Al₃Rh₂Ru [P4/mmm, #123] by PET-OMAD-S (machine-learned potential) → minimum optical phonon frequency ω_min at the Γ point (imaginary modes negative) 117.2 cm^-1
H₆IrK₂Li [P3̄m1, #164] by r²SCAN → average net Bader charge per K atom 0.83 e, average net Bader charge per Li atom 0.87 e, average net Bader charge per Ir atom 0.01 e, average net Bader charge per H atom -0.42 e
(010)-oriented As₃Sc₄Se surface [Cmmm, #65], terminated by Sc₂AsSe over Sc₂As₂ by r²SCAN → E_vac − E_F 3.37 eV
delafossite CuO₂Y [R3̄m, #166], (101̄0) in-plane biaxial strain of +2.4%, no out-of-plane cell relaxation by QSGW → theoretical E_g^dir 5.708 eV
CoGa₂O₄ [Imma, #74] by optB88-vdW (remark: in its own antiferromagnetic order) → magnetization M 0.00 μB/atom
Be₃Mo₂N₆W [P3m1, #156] by HSE06 → theoretical E_gap 1.62 eV
CuP2TeO8 [P21/m] by HSE06 → electronic dielectric constant 3.32, index of refraction 1.82, refractive index anisotropy (Δn) 0.198, below-gap reflectance 0.085, electronic dipole polarizability 15.8 Å³ per formula unit
SSc₂ [P3̄m1, #164] by r²SCAN+rVV10 → density ρ 3.265 g cm⁻³, mean distance to the closest neighbouring atom 2.721 Å, lattice parameter a 3.535 Å, cell length c 17.20 Å, ⟨d⟩ from the S site to its 6 NNs 2.571 Å
MoTe2 on arsenene by HSE06 with r²SCAN's spin-orbit shift → theoretical band gap of the bottom layer 2.117 eV, theoretical band gap of the top layer 1.367 eV
Al₂SrZn₂ [P4/mmm, #123] by r²SCAN → distance between nearest zinc atoms 2.58 Å, Zn–Al nearest-neighbor distance 2.64 Å, Sr–Zn nearest-neighbor distance 3.24 Å
C₁₃H₈N₂OTe [C2, #5] by r²SCAN+rVV10 → oxygen electric field gradient (V_zz) -17.9 ×10²¹ V/m², O quadrupolar asymmetry parameter η_Q 0.24, magnitude of C_Q(O) 11.1 MHz, highest ν_NQR(O) 3.28 MHz, tellurium electric field gradient (V_zz) 67.3 ×10²¹ V/m², Te quadrupolar asymmetry parameter η_Q 0.71
ScZrNiCu [F-43m] by r²SCAN → ΔH_f -0.29 eV/atom